Computed values

| Formula | Symmetry | Functional | Result |
|---|---|---|---|
| HfZrB2 | P4/mmm | PBE | volume of the conventional unit cell 57.70 Å³; number of formula units Z 1 |
| Ta3ReS4Te4 | Pm, No. 6 | PBE+D3(BJ) | volume of the conventional unit cell 258.9 Å³; number of atoms in the cell 12 |
| Zn7Mn2O9 | Cm, No. 8 | r2SCAN+U | volume of the conventional unit cell 437.4 Å³; number of formula units Z 2 |
| TaMoNb4W10 | Amm2 | PET-OMat-S (machine-learned potential) | volume of the conventional unit cell (32 atoms) 534.6 Å³ |